Calculated properties

Q: What does optPBE-vdW give for Mg2CaAs2O8 (P-3)?
A: The cell volume V (13 atoms) is 197.0 Å³ and the volume per atom is 15.15 Å³.

Task: estimate the r2SCAN result for Ti3C2N (P-3m1).
Answer: unit cell volume (Z = 1) 59.46 Å³

Task: estimate the r2SCAN+rVV10 result for Tl2InPuBr8 (P2/m).
Answer: unit cell volume (Z = 1) 425.6 Å³

Task: estimate the r2SCAN result for BaAg2Al (P63/mmc).
Answer: unit-cell volume 215.1 Å³ and number of atoms in the cell 8

Task: estimate the r2SCAN result for GaCo2La5 (I4/mcm).
Answer: volume of the conventional unit cell 856.3 Å³, number of atoms in the cell 32 and volume per atom 26.76 Å³

Q: What does GFN1-xTB (tight binding) give for Al6P3As2Sb (P-4m2)?
A: The cell volume (12 atoms) is 263.1 Å³.

Task: estimate the MACE-MPA-0 (machine-learned potential) result for BaGa2B2Se7 (R32).
Answer: conventional cell volume (hexagonal axes, Z = 3) 1211 Å³

Q: What does r2SCAN+D3(BJ) give for Sn2ZrHfS8 (Pm)?
A: The unit-cell volume is 274.2 Å³ and the number of formula units Z is 1.

Q: What does PBE give for Ga2Na2Sb2O7 (P-3)?
A: The conventional cell volume (13 atoms) is 213.6 Å³.

Q: What does SevenNet-l3i5 (machine-learned potential) give for cubic CuLaO3?
A: The unit cell volume (Z = 1) is 58.08 Å³.

Task: estimate the MACE-MPA-0 (machine-learned potential) result for LiLaPbSeTe2 (Cmcm).
Answer: unit cell volume (Z = 4) 737.1 Å³

Task: estimate the r2SCAN result for Ca2Zn4AlSi3 (C222).
Answer: cell volume (Z = 2) 359.9 Å³

Task: estimate the r2SCAN+rVV10 result for Si3AsP2 (P-62m).
Answer: cell volume (12 atoms) 277.6 Å³ and volume per atom 23.13 Å³

Task: estimate the PBEsol result for ordered Ge0.75Si0.25 (P3m1).
Answer: volume of the conventional unit cell 87.95 Å³, number of atoms in the cell 4 and volume per atom 21.99 Å³

Q: What does HSE06 give for V4NiZn5O16 (C2/m)?
A: The unit-cell volume is 577.1 Å³ and the number of formula units Z is 2.

Q: What does HSE06 give for MoTe2O7 (P21/c)?
A: The volume of the conventional unit cell (Z = 4) is 629.2 Å³.

Task: estimate the PBEsol result for B2AsSb (R3m).
Answer: unit cell volume (hexagonal axes) 376.5 Å³ and number of formula units Z 6

Task: estimate the r2SCAN result for In3Rh7 (C2/m).
Answer: volume of the conventional unit cell 308.4 Å³ and number of formula units Z 2

Task: estimate the r2SCAN result for Pt3Sc2Si2 (Pbam).
Answer: unit cell volume (14 atoms) 224.4 Å³

Q: What does r2SCAN+rVV10 give for Sn3PbS4 (Cmc21)?
A: The unit-cell volume is 798.4 Å³ and the number of atoms in the cell is 32.

Task: estimate the r2SCANh result for V4MnO10 (C2).
Answer: cell volume (Z = 4) 602.4 Å³ and volume per atom 10.04 Å³

Q: What does PBE+U give for Ba3Mn2MoO9 (P63/mmc)?
A: The unit-cell volume (Z = 2) is 417.0 Å³ and the volume per atom is 13.90 Å³.

Q: What does PBEsol give for Sn3Li2SiTe6 (C2/m)?
A: The unit-cell volume is 638.0 Å³ and the number of formula units Z is 2.

Task: estimate the r2SCAN+SOC result for MoSi2C3 (P3m1).
Answer: unit cell volume 67.07 Å³ and number of formula units Z 1

Q: What does optB86b-vdW give for WMoN2 (Pmc21)?
A: The unit cell volume is 80.71 Å³, the number of formula units Z is 2 and the volume per atom is 10.09 Å³.

Q: What does r2SCAN give for Ga4MoV3Hf4 (I-42m)?
A: The cell volume V is 404.2 Å³ and the number of atoms in the cell is 24.

Task: estimate the r2SCAN+rVV10 result for TiO5Se (Pnma).
Answer: cell volume 359.8 Å³ and number of formula units Z 4

Task: estimate the HSE06 result for GaIrV6 (Pm-3).
Answer: unit cell volume 105.8 Å³ and number of atoms in the cell 8

Task: estimate the rev-vdW-DF2 result for As2Ga2S3Te3 (R3m).
Answer: conventional cell volume (hexagonal axes) 701.7 Å³ and number of atoms in the cell 30

Task: estimate the PBE result for ZnCdS2 (P-4m2).
Answer: volume of the unit cell 91.92 Å³ and number of formula units Z 1

Task: estimate the r2SCAN0 result for BiO(IO3) (bismuth oxyiodate) (Pca21).
Answer: conventional cell volume (Z = 4) 358.6 Å³

Q: What does HSE06+D3 give for Ge6Sb3As (R3m)?
A: The volume of the unit cell (hexagonal axes) is 737.7 Å³ and the number of formula units Z is 3.